Simulation summary

compound & symmetry & theory & result & experiment \\
\hline
Sr8Pd5Pt & I-4 & DFT-r2SCAN & energy above hull (E_hull) 48 meV atom⁻¹; cohesive energy 3.45 eV/atom; total density of states (TDOS) at EF 0.38 per eV per atom; Sommerfeld parameter γ from the bare DOS at EF 12.5 mJ/(mol K²); ρ_calc 5.82 g/cm3; formation energy per atom including spin-orbit coupling -0.541 eV/atom & - \\
Tb2Co3Ge5 & Ibam & DFT-r2SCAN & energy above hull (E_hull) 0.0 meV atom⁻¹; total density of states (TDOS) at EF 0.47 per eV per atom; Sommerfeld parameter γ from the bare DOS at EF 11.2 mJ/(mol K²); ρ_calc 8.84 g/cm3; total magnetic moment without the 4f contribution 0.91 μB per formula unit & - \\
Ta3Nb2Al & Cmmm & DFT-r2SCAN & energy above hull (E_hull) 70 meV atom⁻¹; cohesive energy 6.83 eV/atom; total density of states (TDOS) at EF 0.83 per eV per atom; Sommerfeld parameter γ from the bare DOS at EF 11.76 mJ/(mol K²); ρ_calc 11.87 g/cm3; formation energy per atom including spin-orbit coupling -0.114 eV/atom & - \\
La8Ge5As & I-4 & DFT-r2SCAN & energy above hull (E_hull) 6 meV atom⁻¹; cohesive energy 4.91 eV/atom; total density of states (TDOS) at EF 0.80 per eV per atom; Sommerfeld parameter γ from the bare DOS at EF 26.3 mJ/(mol K²); ρ_calc 6.26 g/cm3 & - \\
La3Pd3In2Sn & Amm2 & DFT-r2SCAN & energy above hull (E_hull) 0.0 meV atom⁻¹; cohesive energy 4.50 eV/atom; total density of states (TDOS) at EF 0.64 per eV per atom; Sommerfeld parameter γ from the bare DOS at EF 13.59 mJ/(mol K²); ρ_calc 8.31 g/cm3; formation energy per atom including spin-orbit coupling -0.925 eV/atom & - \\
La4ZnSn8 & Pmm2 & DFT-r2SCAN & energy above hull (E_hull) 14 meV atom⁻¹; cohesive energy 4.01 eV/atom; total density of states (TDOS) at EF 0.32 per eV per atom; Sommerfeld parameter γ from the bare DOS at EF 9.8 mJ/(mol K²); ρ_calc 6.96 g/cm3; formation energy per atom including spin-orbit coupling -0.680 eV/atom & - \\
Y3CuAl5 & P-62m & DFT-r2SCAN & energy above hull (E_hull) 13 meV atom⁻¹; cohesive energy 4.34 eV/atom; total density of states (TDOS) at EF 0.47 per eV per atom; Sommerfeld parameter γ from the bare DOS at EF 9.99 mJ/(mol K²); ρ_calc 4.23 g/cm3 & - \\
LaAu2In3 & C2/m & DFT-r2SCAN & energy above hull (E_hull) 31 meV atom⁻¹; cohesive energy 3.59 eV/atom; total density of states (TDOS) at EF 0.31 per eV per atom; Sommerfeld parameter γ from the bare DOS at EF 4.32 mJ/(mol K²); ρ_calc 10.04 g/cm3; formation energy per atom including spin-orbit coupling -0.608 eV/atom & - \\
Pd12Sn3Te & P4/mmm & DFT-r2SCAN & energy above hull (E_hull) 30 meV atom⁻¹; cohesive energy 4.24 eV/atom; total density of states (TDOS) at EF 0.31 per eV per atom; Sommerfeld parameter γ from the bare DOS at EF 11.8 mJ/(mol K²); ρ_calc 11.27 g/cm3; formation energy per atom including spin-orbit coupling -0.408 eV/atom & - \\
Ba8MgIn2 & Immm & DFT-r2SCAN & energy above hull (E_hull) 50 meV atom⁻¹; cohesive energy 2.29 eV/atom; total density of states (TDOS) at EF 0.63 per eV per atom; Sommerfeld parameter γ from the bare DOS at EF 16.2 mJ/(mol K²); ρ_calc 4.34 g/cm3 & - \\
SrYB12 & Fm-3m & DFT-r2SCAN & energy above hull (E_hull) 2 meV atom⁻¹; cohesive energy 6.23 eV/atom; total density of states (TDOS) at EF 0.07 per eV per atom; Sommerfeld parameter γ from the bare DOS at EF 2.2 mJ/(mol K²); ρ_calc 3.60 g/cm3 & - \\
Pd3Ag2Au3 & Immm & DFT-r2SCAN & energy above hull (E_hull) 0.0 meV atom⁻¹; cohesive energy 3.66 eV/atom; total density of states (TDOS) at EF 0.22 per eV per atom; Sommerfeld parameter γ from the bare DOS at EF 4.24 mJ/(mol K²); ρ_calc 14.26 g/cm3; formation energy per atom including spin-orbit coupling -0.126 eV/atom & - \\
CaHg2 & P6/mmm & DFT-r2SCAN & energy above hull (E_hull) 0.0 meV atom⁻¹; cohesive energy 1.53 eV/atom; total density of states (TDOS) at EF 0.42 per eV per atom; Sommerfeld parameter γ from the bare DOS at EF 2.97 mJ/(mol K²); ρ_calc 9.69 g/cm3; formation energy per atom including spin-orbit coupling -0.598 eV/atom & CaHg2 (phase not stated): formation enthalpy = -169 kJ/mol (298 K, Knudsen effusion mass spectrometry) \\
Pd3Bi2Sb2 & C2/m & DFT-r2SCAN & energy above hull (E_hull) 70 meV atom⁻¹; cohesive energy 3.40 eV/atom; total density of states (TDOS) at EF 0.43 per eV per atom; Sommerfeld parameter γ from the bare DOS at EF 7.14 mJ/(mol K²); ρ_calc 10.12 g/cm3; formation energy per atom including spin-orbit coupling -0.244 eV/atom & - \\
SrMg2MnN4 & Pmn21 & DFT-r2SCAN & energy above hull (E_hull) 137 meV atom⁻¹; cohesive energy 4.17 eV/atom; total density of states (TDOS) at EF 0.09 per eV per atom; Sommerfeld parameter γ from the bare DOS at EF 1.68 mJ/(mol K²); ρ_calc 3.79 g/cm3 & - \\
In7Sn3Bi2 & P2/m & DFT-r2SCAN & energy above hull (E_hull) 103 meV atom⁻¹; cohesive energy 2.52 eV/atom; total density of states (TDOS) at EF 0.45 per eV per atom; Sommerfeld parameter γ from the bare DOS at EF 12.8 mJ/(mol K²); ρ_calc 7.74 g/cm3; formation energy per atom including spin-orbit coupling 0.075 eV/atom & - \\
Zr8Pd3Ag & P4/mmm & DFT-r2SCAN & energy above hull (E_hull) 0.0 meV atom⁻¹; cohesive energy 5.45 eV/atom; total density of states (TDOS) at EF 0.56 per eV per atom; Sommerfeld parameter γ from the bare DOS at EF 15.7 mJ/(mol K²); ρ_calc 7.87 g/cm3 & - \\
CoZr6N4 & Cmcm & DFT-r2SCAN & energy above hull (E_hull) 0.0 meV atom⁻¹; cohesive energy 6.78 eV/atom; total density of states (TDOS) at EF 0.40 per eV per atom; Sommerfeld parameter γ from the bare DOS at EF 10.3 mJ/(mol K²); ρ_calc 7.19 g/cm3 & - \\
Ti5RhZn4 & P4/mmm & DFT-r2SCAN & energy above hull (E_hull) 56 meV atom⁻¹; cohesive energy 3.81 eV/atom; total density of states (TDOS) at EF 0.53 per eV per atom; Sommerfeld parameter γ from the bare DOS at EF 12.5 mJ/(mol K²); ρ_calc 6.63 g/cm3 & - \\
Sc3MnC3 & Cmcm & DFT-r2SCAN & energy above hull (E_hull) 25 meV atom⁻¹; cohesive energy 5.97 eV/atom; total density of states (TDOS) at EF 0.56 per eV per atom; Sommerfeld parameter γ from the bare DOS at EF 9.24 mJ/(mol K²); ρ_calc 4.07 g/cm3 & - \\
LiBaPaTe3 & P2_1/m & r2SCAN+rVV10 & energy above hull (E_hull) 31 meV atom⁻¹; cohesive energy 4.42 eV/atom; total density of states (TDOS) at EF 0.09 per eV per atom; Sommerfeld parameter γ from the bare DOS at EF 1.26 mJ/(mol K²); ρ_calc 6.30 g/cm3; formation energy per atom including spin-orbit coupling -1.376 eV/atom & - \\
PuB6 & Pm-3m & DFT-r2SCAN & energy above hull (E_hull) 0.0 meV atom⁻¹; cohesive energy 6.28 eV/atom; total density of states (TDOS) at EF 0.36 per eV per atom; Sommerfeld parameter γ from the bare DOS at EF 5.88 mJ/(mol K²); ρ_calc 7.37 g/cm3; formation energy per atom including spin-orbit coupling -0.484 eV/atom & density = 7.249 g/cm³ (cubic) \\
CaTiPt2Zn & I-4m2 & DFT-r2SCAN & energy above hull (E_hull) 74 meV atom⁻¹; cohesive energy 4.77 eV/atom; total density of states (TDOS) at EF 0.78 per eV per atom; Sommerfeld parameter γ from the bare DOS at EF 9.20 mJ/(mol K²); ρ_calc 9.47 g/cm3; formation energy per atom including spin-orbit coupling -0.835 eV/atom & - \\
PdPt5Zn6 & P2/m & DFT-r2SCAN & energy above hull (E_hull) 0.0 meV atom⁻¹; cohesive energy 4.07 eV/atom; total density of states (TDOS) at EF 0.19 per eV per atom; Sommerfeld parameter γ from the bare DOS at EF 5.3 mJ/(mol K²); ρ_calc 14.46 g/cm3; formation energy per atom including spin-orbit coupling -0.603 eV/atom & - \\
Ti2VRh & P4/mmm & DFT-r2SCAN & energy above hull (E_hull) 6 meV atom⁻¹; cohesive energy 5.37 eV/atom; total density of states (TDOS) at EF 0.78 per eV per atom; Sommerfeld parameter γ from the bare DOS at EF 7.40 mJ/(mol K²); ρ_calc 6.91 g/cm3 & - \\
Sc5Ir4Pd & P4/mmm & DFT-r2SCAN & energy above hull (E_hull) 4 meV atom⁻¹; cohesive energy 6.36 eV/atom; total density of states (TDOS) at EF 0.27 per eV per atom; Sommerfeld parameter γ from the bare DOS at EF 6.3 mJ/(mol K²); ρ_calc 10.85 g/cm3; formation energy per atom including spin-orbit coupling -1.069 eV/atom & - \\
MgZrZn17 & R3m & DFT-r2SCAN & energy above hull (E_hull) 19 meV atom⁻¹; cohesive energy 1.82 eV/atom; total density of states (TDOS) at EF 0.21 per eV per atom; Sommerfeld parameter γ from the bare DOS at EF 9.5 mJ/(mol K²); ρ_calc 7.16 g/cm3 & - \\
Sc3NbN4 & Cmmm & DFT-r2SCAN & energy above hull (E_hull) 47 meV atom⁻¹; cohesive energy 6.69 eV/atom; total density of states (TDOS) at EF 0.23 per eV per atom; Sommerfeld parameter γ from the bare DOS at EF 4.40 mJ/(mol K²); ρ_calc 5.33 g/cm3 & - \\
Fe4Ir5Zn & P4/mmm & DFT-r2SCAN & energy above hull (E_hull) 11 meV atom⁻¹; cohesive energy 5.78 eV/atom; total density of states (TDOS) at EF 0.25 per eV per atom; Sommerfeld parameter γ from the bare DOS at EF 5.9 mJ/(mol K²); ρ_calc 15.49 g/cm3; formation energy per atom including spin-orbit coupling -0.193 eV/atom & - \\
HfNb2Mo3 & P4/mmm & DFT-r2SCAN & energy above hull (E_hull) 66 meV atom⁻¹; cohesive energy 6.09 eV/atom; total density of states (TDOS) at EF 1.00 per eV per atom; Sommerfeld parameter γ from the bare DOS at EF 14.10 mJ/(mol K²); ρ_calc 10.53 g/cm3; formation energy per atom including spin-orbit coupling -0.074 eV/atom & - \\
MnRh3Ga4 & P4/mmm & DFT-r2SCAN & energy above hull (E_hull) 41 meV atom⁻¹; cohesive energy 4.44 eV/atom; total density of states (TDOS) at EF 0.27 per eV per atom; Sommerfeld parameter γ from the bare DOS at EF 5.04 mJ/(mol K²); ρ_calc 9.76 g/cm3 & - \\
CeOsSi3 & I4mm & DFT-r2SCAN & energy above hull (E_hull) 0.0 meV atom⁻¹; cohesive energy 5.90 eV/atom; total density of states (TDOS) at EF 0.62 per eV per atom; Sommerfeld parameter γ from the bare DOS at EF 7.30 mJ/(mol K²); ρ_calc 7.77 g/cm3; formation energy per atom including spin-orbit coupling -0.671 eV/atom & - \\